Computed values

Within PBEsol, V6WPd (I4/mmm, tetragonal) (remark: without LO-TO splitting) is found to have a maximum zone-center phonon frequency (no LO-TO splitting) of 313 1/cm.